compound, symmetry, functional, result
ZrRu2Sn, Fm-3m, SCAN, unit cell volume 263.2 Å³; number of formula units Z 4
MgSb2, I4122, r2SCAN+rVV10, unit cell volume (Z = 4) 368.9 Å³
Mg₃CdTa₂O₉ (magnesium cadmium tantalum oxide), P3, r2SCAN+rVV10, unit cell volume 336.6 Å³; number of atoms in the cell 30
VRh2, Cmcm, r2SCAN meta-GGA, volume of the unit cell 161.7 Å³; number of formula units Z 4
MgGa₂S₄ (magnesium gallium sulfide), R3m, SevenNet-0 (machine-learned potential), "volume of the unit cell (hexagonal axes, 42 atoms) 832.2 Å³"
CoZrRuO₆ (cobalt zirconium ruthenium oxide), P2₁/c, r2SCAN+U, volume of the conventional unit cell 369.0 Å³; number of atoms in the cell 36; volume per atom 10.25 Å³
GaVO4, F-43m, r2SCAN meta-GGA, unit cell volume (Z = 4) 532.8 Å³
intermetallic AuLi₄, R3̄m, GGA-PBE, volume of the conventional unit cell (hexagonal axes) 274.0 Å³; number of formula units Z 3
Nb₃CoSb (niobium cobalt antimonide), P2₁/m, HSE06 hybrid DFT, unit cell volume 175.1 Å³; number of atoms in the cell 10
ZnTlN3O6, R3, GGA-PBEsol, "cell volume V (hexagonal axes, Z = 3) 406.1 Å³; volume per atom 12.31 Å³"
In₂Ga₃PAs₄, R3m, HSEsol, unit cell volume (hexagonal axes) 716.6 Å³; number of formula units Z 3; volume per atom 23.89 Å³
HfWMo₂N₄ (hafnium tungsten molybdenum nitride), P3m1, GGA-PBEsol, unit cell volume 81.93 Å³; number of atoms in the cell 8; volume per atom 10.24 Å³
Ba₂ZnPBi, Ima2, GGA-PBEsol, unit-cell volume 641.4 Å³; number of formula units Z 4
Ba₂GaO₃Cl, P4/nmm, r2SCAN meta-GGA, volume of the unit cell (14 atoms) 248.5 Å³; volume per atom 17.75 Å³
CsK₃Ag₂Sb₂ (cesium potassium silver antimonide), Pm, r2SCAN+rVV10, unit cell volume (8 atoms) 283.0 Å³
Lu₂UO₆ (lutetium uranium oxide), P3̄m1, r2SCAN meta-GGA, unit cell volume (Z = 1) 110.9 Å³